Q: What does r2SCAN give for intermetallic WCu2Al [P4/mmm]?
A: The density of states within about 0.2 eV of the Fermi level is 0.238 states/eV per atom and the mean Fermi velocity is 7.202 10⁵ m/s.

Task: estimate the r2SCAN result for the hafnium zirconium phosphide Hf2ZrP [Cmcm].
Answer: quadrupole coupling size (Zr) 29.7 MHz, highest NQR line (Zr) 7.92 MHz, field gradient Vzz (P) -1.86 ×10²¹ V/m² and field gradient's asymmetry (P) 0.90

Q: What does r2SCAN give for intermetallic CoPt5 [Cmmm]?
A: The nearest neighbours (Co–Pt) is 2.70 Å and the nearest neighbours (Pt–Pt) is 2.71 Å.

Task: estimate the r²SCAN with HSE06 band edges result for a H self-interstitial (H_i) in potassium hafnium hydride K2HfH6 [P-62m] (in equilibrium with the phases into which the crystal would decompose).
Answer: formation energy with Fermi level at valence band top (charge +1) -0.98 eV, formation energy with Fermi level at valence band top (charge 0) 2.32 eV and formation energy with Fermi level at valence band top (charge -1) 4.73 eV

Q: What does r2SCAN give for intermetallic Ag2Ga13 [R-3m]?
A: The interband ε2 (0.5 eV) is 107, the interband ε2 (0.75 eV) is 81, the interband ε2 (1 eV) is 63, the interband ε2 (1.25 eV) is 50, the interband ε2 (1.5 eV) is 45 and the interband ε2 (2 eV) is 38.

Task: estimate the r²SCAN+U+rVV10 shifted to the HSE06 gap result for the thallium chromium tin chloride TlCrSnCl6 [P312].
Answer: refractive index at 589 nm (across c) 2.11 and refractive index at 589 nm (along c) 2.04

Task: estimate the r2SCAN result for intermetallic Ca3Rh2Ga4 [C2/m].
Answer: interband ε2 (3 eV) 8.0 and interband ε2 (5 eV) 5.2

Q: What does r2SCAN give for ordered SrHf0.5Zr0.5As2 [P2/m]?
A: The elastic constant (C46) is 20.8 GPa.

Task: estimate the r2SCAN result for intermetallic SrNbIr [P4/nmm].
Answer: interband ε2 (3 eV) 12 and interband ε2 (5 eV) 8.9

Q: What does HSE06 give for the cesium gold oxide Cs2AuO2 [I4/mmm]?
A: The sizes of the largest moments within atomic spheres (O) is 0.35 μB and the sizes of the largest moments within atomic spheres (Au) is 0.23 μB.

Q: What does PBEsol give for TlAlPAs [I41md]?
A: The formation energy is 0.01 eV/atom.

Q: What does r2SCAN give for hanawaltite (Hg7O3Cl2)?
A: The distance to the next valence band is 0.00 eV.

Task: estimate the r2SCAN result for CaC2-type yttrium dicarbide (at 600 K).
Answer: median speed (heat carriers along the best direction) 5.3 km/s

Task: estimate the AM05 result for a neutral Zn self-interstitial (Zn_i) in intermetallic Ca2Pt4ZnSn3 [P-4m2] (30-atom cell).
Answer: density of states within about 0.4 eV of the Fermi level 0.455 states/eV per atom

Q: What does HSE06 give for Ir-site Ni (NiIr) in intermetallic RuIr3 [P63/mmc] (1 in 18)?
A: The substitution energy is 0.37 eV.

Task: estimate the r²SCAN shifted to the HSE06 gap result for the rubidium ruthenium fluoride Rb2RuF8 [C2/m].
Answer: onset of direct absorption at 1 per μm 3.52 eV, onset of direct absorption at 10 per μm 4.75 eV and direct absorption at 589 nm 0.00 per μm